Calculated properties

Formula	Symmetry	Theory	Remark	Result
Cu3 V1	Pm-3m, no. 221	rSCAN	-	unit cell volume (Z = 1) 50.48 Å³
Ag4 Nb1 Sc2 Zr1	Pmm2, no. 25	PET-OMat-S (machine-learned potential)	-	unit cell volume (Z = 1) 155.6 Å³
D022 TaPd3	I4/mmm	PBE	-	unit cell volume (8 atoms) 124.4 Å³
Ba1 Ga2 Hf1 O6	P4/mmm, no. 123	PBEsol	-	unit cell volume (10 atoms) 111.7 Å³
Ba1 Ir1 Os1 Pa1	Pmmn, no. 59	r2SCAN	-	unit cell volume (8 atoms) 208.0 Å³
O12 Rh1 Sc7	C2/c, no. 15	HSE06	-	unit cell volume (80 atoms) 936.0 Å³
Ga2 N2 Nb1 Zr3	P3m1, no. 156	r2SCAN	-	unit cell volume 124.7 Å³; number of atoms in the cell 8; volume per atom 15.59 Å³
As3 In4 Sb1	P-43m, no. 215	GFN1-xTB (tight binding)	-	unit cell volume (8 atoms) 237.8 Å³; volume per atom 29.73 Å³
Ba1 Pb2 Te3	P-3m1, no. 164	AM05	-	unit cell volume (Z = 1) 222.5 Å³
Cu5 Pd1	P-62m, no. 189	BLYP	-	unit cell volume 78.87 Å³; number of formula units Z 1; volume per atom 13.14 Å³
Al1 Ba1 Cd1 Pt2	I-4m2, no. 119	SevenNet-l3i5 (machine-learned potential)	-	unit cell volume 230.2 Å³; number of atoms in the cell 10
Ag2 Cl6 Hf1	P-31m, no. 162	r2SCAN+rVV10	-	unit cell volume 225.5 Å³; number of atoms in the cell 9
As4 Ca2 Cs4 Mg1 Zn1	I-42m, no. 121	PET-OMat-S (machine-learned potential)	-	unit cell volume 819.1 Å³; number of atoms in the cell 24
Cd2 Cl1 P1	I-42d, no. 122	r2SCAN+rVV10	-	unit cell volume (16 atoms) 436.8 Å³; volume per atom 27.30 Å³
Tl4SbBi3	P-43m	r2SCAN	-	unit cell volume (Z = 1) 321.8 Å³
Co1 Fe1 Mn1 Ni1	Pmm2, no. 25	PBEsol	-	unit cell volume 41.37 Å³; number of atoms in the cell 4
Si2SnGe	P-4m2	PBEsol	-	unit cell volume 96.03 Å³; number of atoms in the cell 4
Bi4 Cd1 Ga4 Se1	R3m, no. 160	MS-PBEl	-	unit cell volume (hexagonal axes) 957.6 Å³; number of atoms in the cell 30
K1 Nb1 O9 Rb2 Ta2	P3m1, no. 156	MACE-MPA-0 (machine-learned potential)	-	unit cell volume 206.0 Å³; number of formula units Z 1
CoZrP2	P4/nmm	PET-OMat-S (machine-learned potential)	-	unit cell volume 115.2 Å³; number of formula units Z 2; volume per atom 14.39 Å³
Ag1 Li2 Pd1	Fm-3m, no. 225	LDA	-	unit cell volume (16 atoms) 209.1 Å³
Cd1 Ni2 O4	Fd-3m, no. 227	MACE-MPA-0 (machine-learned potential)	-	unit cell volume (56 atoms) 634.4 Å³
epsilon-TiH2	I4/mmm	r2SCAN	-	unit cell volume 42.62 Å³; number of atoms in the cell 6
P1 Pt5 Zn1	P4/mmm, no. 123	PBEsol	-	unit cell volume (7 atoms) 103.4 Å³; volume per atom 14.78 Å³
InGaPAs	R3m	r2SCAN	-	unit cell volume (hexagonal axes, 12 atoms) 290.9 Å³
Be1 F2	Cmc2_1, no. 36	r2SCAN+rVV10	-	unit cell volume 121.7 Å³; number of atoms in the cell 12
Li2 Mg1 S4 Sn1	Pc, no. 7	PBEsol	-	unit cell volume (Z = 2) 354.3 Å³
Al1 Sb1 Te3 Zn3	Pmn2_1, no. 31	r2SCAN	-	unit cell volume 460.6 Å³; number of atoms in the cell 16
Hg8 S1 Se7	F-43m, no. 216	HSE06	-	unit cell volume (64 atoms) 1857 Å³; volume per atom 29.02 Å³
K2Mn(SO4)2·2H2O	P-1, no. 2	PBE+D3	D3 may have made this false	unit cell volume 454.1 Å³; number of formula units Z 2; volume per atom 11.95 Å³
Al1 Ga1 P2	P-4m2, no. 115	GFN1-xTB (tight binding)	-	unit cell volume (4 atoms) 87.65 Å³
Al3 Ga1 P4	Cm, no. 8	GFN1-xTB (tight binding)	-	unit cell volume 346.5 Å³; number of atoms in the cell 16; volume per atom 21.66 Å³